[r2SCAN] orthorhombic Ni6 P2 Sr1 (space group Cmmm, no. 65): elastic tensor component C44 = 38.8 GPa, elastic tensor component C55 = 68.6 GPa, elastic tensor component C66 = 109 GPa
[r2SCAN] monoclinic Co3 Ti1 Zr3 (space group C2/m, no. 12): elastic tensor component C44 = 56.4 GPa, elastic tensor component C55 = 35.4 GPa, elastic tensor component C66 = 60.8 GPa, elastic tensor component C15 = 2.2 GPa, elastic tensor component C25 = -1.1 GPa, elastic tensor component C35 = -2.9 GPa
[r2SCAN] La7Pd17P12 (space group C2/m): elastic tensor component C44 = 45.5 GPa, elastic tensor component C55 = 54.5 GPa, elastic tensor component C66 = 46.2 GPa, elastic tensor component C15 = 8.8 GPa, elastic tensor component C25 = -0.9 GPa, elastic tensor component C35 = -6.7 GPa
[r2SCAN+rVV10] Ba2Se3 (space group I41md): elastic tensor component C11 = 66.2 GPa, elastic tensor component C12 = 6.0 GPa, elastic tensor component C13 = 26.7 GPa, elastic tensor component C33 = 75.5 GPa, elastic tensor component C44 = 13.7 GPa, elastic tensor component C66 = 14.0 GPa
[r2SCAN] tetragonal Ga5 Mn2 Y1 (space group I4/mmm, no. 139): elastic tensor component C11 = 162 GPa, elastic tensor component C12 = 30.5 GPa, elastic tensor component C13 = 52.1 GPa, elastic tensor component C33 = 150 GPa, elastic tensor component C44 = 61.6 GPa, elastic tensor component C66 = 65.9 GPa
[r2SCAN] Ca2PtZn (space group Amm2): elastic tensor component C44 = 25.0 GPa, elastic tensor component C55 = 25.0 GPa, elastic tensor component C66 = 25.8 GPa
[r2SCAN] trigonal Ge1 Ir1 Mg1 O6 (space group P-31c, no. 163): elastic tensor component C11 = 326 GPa, elastic tensor component C12 = 133 GPa, elastic tensor component C13 = 75.4 GPa, elastic tensor component C33 = 160 GPa, elastic tensor component C44 = 64.2 GPa, elastic tensor component C15 = -7.1 GPa
[r2SCAN] orthorhombic cobalt phosphosulfide (space group Pbca, no. 61): elastic tensor component C44 = 102 GPa, elastic tensor component C55 = 116 GPa, elastic tensor component C66 = 118 GPa
[r2SCAN+rVV10] triclinic C28H12F4N4O2S2 (space group P-1, no. 2): elastic tensor component C24 = -0.4 GPa, elastic tensor component C25 = 0.4 GPa, elastic tensor component C26 = -3.0 GPa, elastic tensor component C34 = 4.0 GPa, elastic tensor component C35 = 9.3 GPa, elastic tensor component C36 = 1.9 GPa
[r2SCAN+rVV10] monoclinic In1 Si1 Te3 (space group C2/m, no. 12): elastic tensor component C46 = -2.6 GPa
[r2SCAN] triclinic Ba6 F34 Mg11 (space group P-1, no. 2): elastic tensor component C11 = 120 GPa, elastic tensor component C12 = 46.7 GPa, elastic tensor component C13 = 37.8 GPa, elastic tensor component C22 = 132 GPa, elastic tensor component C23 = 36.5 GPa, elastic tensor component C33 = 119 GPa
[r2SCAN] cubic Nb1 Ni1 Sn1 (space group F-43m, no. 216): elastic tensor component C11 = 257 GPa, elastic tensor component C12 = 105 GPa, elastic tensor component C44 = 66.7 GPa
[r2SCAN] triclinic lithium yttrium molybdate (space group P-1, no. 2): elastic tensor component C45 = 4.3 GPa, elastic tensor component C46 = 3.7 GPa, elastic tensor component C56 = -1.1 GPa
[r2SCAN] Ti10ZnSb5 (space group I422): elastic tensor component C11 = 237 GPa, elastic tensor component C12 = 98.3 GPa, elastic tensor component C13 = 66.9 GPa, elastic tensor component C33 = 199 GPa, elastic tensor component C44 = 54.0 GPa, elastic tensor component C66 = 85.1 GPa
[r2SCAN] orthorhombic Ge3 La2 Pt1 (space group Pmm2, no. 25): elastic tensor component C44 = 49.3 GPa, elastic tensor component C55 = 49.5 GPa, elastic tensor component C66 = 40.2 GPa
[r2SCAN] monoclinic Al1 Pd1 Ti6 (space group C2/m, no. 12): elastic tensor component C11 = 186 GPa, elastic tensor component C12 = 84.7 GPa, elastic tensor component C13 = 69.1 GPa, elastic tensor component C22 = 176 GPa, elastic tensor component C23 = 86.2 GPa, elastic tensor component C33 = 191 GPa